Computed values

Compound & Symmetry & Case & expt. & Method & Valence band maximum below the vacuum level [eV] \\
\hline
Ag2GaBSe4 & I-4 & (101) surface, ending in Se over Ga, from the bulk band edges & - & r²SCAN & 5.60 \\
Al2PAs & R-3m & (11-20)-oriented surface, 3.6 Å film & - & r²SCAN & 4.78 \\
lanthanum zinc pentaborate (LaZnB5O10) & P2_1/c & (10-1)-oriented surface, O termination above O, B (out of BO2), 2 O (out of BO2), O, B, BO, Zn, B and LaO3, from the bulk band edges & - & HSE06 & 8.46 \\
Ge7Si25 & P1 & (-212) surface, ending in Ge5Si11 over Ge2Si14, from the bulk band edges & - & HSE06 & 5.28 \\
Ba3Nb2O8 & R-3 & (01-15)-oriented surface & - & r²SCAN & 6.43 \\
Ba2Cu2S3 & C2/m & (11-2)-oriented surface & - & r²SCAN & 3.39 \\
GaAl7O12 & R-3 & (01-12)-oriented surface, a half layer of O termination above 4 O and GaAl3, from the bulk band edges & - & HSE06 & 9.70 \\
La4Bi2S9 & Pnma & (201) surface, ending in LaS over S and La, from the bulk band edges & - & r²SCAN+rVV10 & 5.73 \\
Ba9La2S12 & C2/m & (101)-oriented surface, 2 S termination above Ba9La2S8, from the bulk band edges & - & r²SCAN+rVV10 & 4.81 \\
rock-salt lead telluride & - & (210)-oriented surface, PbTe termination above PbTe, from the bulk band edges & PbTe (Fm-3m): surface ionisation energy = 5 eV (sum of gap and electron affinity) & HSE06 & 4.83 \\
CuAu-I ordered InGaAs2 & P-4m2 & (112) surface, ending in As over InGa, from the bulk band edges & - & HSE06 & 5.16 \\
zinc peroxide (ZnO2) & Pa-3 & (110)-oriented surface, O termination above Zn2O2, from the bulk band edges & - & r²SCAN & 5.92 \\
Ca2AlMoO6 & P2_1/c & (001)-oriented surface, a half layer of Ca2O2 termination above 2 O, from the bulk band edges & - & r²SCAN+U & 3.08 \\
Na2CdCl4 & Pbam & (010)-oriented surface, Cl termination above Na, from the bulk band edges & - & r²SCAN & 7.13 \\
CaScO(BO3) & Pnma & (110)-oriented surface, a half layer of O termination above B, from the bulk band edges & - & HSE06 & 6.55 \\
CaPS3 & C2/m & two-dimensional crystal, 2 layers & - & r²SCAN+D3(BJ) & 7.14 \\
inverse perovskite lithium barium hydride & - & (110)-oriented surface & - & r²SCAN & 5.12 \\
KPbF2Br & Cmcm & (100) surface, 11.9 Å film & - & HISS & 7.39 \\
ScAsS & Pnma & (001) surface, ending in Sc over S, from the bulk band edges & - & r²SCAN & 5.93 \\
Sr2SnSe3 & P-3m1 & (0001)-oriented surface & - & r²SCAN & 5.28 \\
BaRhBiO6 & P312 & (11-20)-oriented surface, 8.1 Å film & - & BEEF-vdW & 6.35 \\
LaNb3O9 & P2_1/m & (10-1)-oriented surface & - & r²SCAN & 7.12 \\
LaCrSe3 & Pnma & (001)-oriented surface, Se termination above La, from the bulk band edges & - & HSE06 & 4.67 \\
SrMnAsF & P4/nmm & (114)-oriented surface, As termination above Sr, from the bulk band edges & - & r²SCAN & 3.56 \\